Ni4RuAl5 [P4/mmm]
functional: r²SCAN
EFG Vzz (Ru): 5.57 ×10²¹ V/m²
Ru quadrupolar asymmetry parameter ηQ: 0.00
magnitude of the Ru quadrupole coupling constant: 61.9 MHz
highest pure quadrupole resonance frequency of ruthenium: 18.6 MHz

C19H12O2S2 [C2/c]
functional: r2SCAN+rVV10
EFG Vzz (O): -16.5 ×10²¹ V/m²
O quadrupolar asymmetry parameter ηQ: 0.05
magnitude of the O quadrupole coupling constant: 10.2 MHz
highest pure quadrupole resonance frequency of oxygen: 3.06 MHz
EFG Vzz (S): 16.6 ×10²¹ V/m²
S quadrupolar asymmetry parameter ηQ: 0.72

AuNb2S4Sn [P-3m1]
functional: r²SCAN
EFG Vzz (Sn): 15.8 ×10²¹ V/m²
Sn quadrupolar asymmetry parameter ηQ: 0.00
EFG Vzz (Nb): -5.28 ×10²¹ V/m²
Nb quadrupolar asymmetry parameter ηQ: 0.00
magnitude of the Nb quadrupole coupling constant: 40.9 MHz
highest pure quadrupole resonance frequency of niobium: 6.82 MHz

Co2PtTi [P4/mmm]
functional: r²SCAN
EFG Vzz (Ti): 1.06 ×10²¹ V/m²
Ti quadrupolar asymmetry parameter ηQ: 0.00
magnitude of the Ti quadrupole coupling constant: 6.34 MHz
highest pure quadrupole resonance frequency of titanium: 1.36 MHz
EFG Vzz (Co): 5.27 ×10²¹ V/m²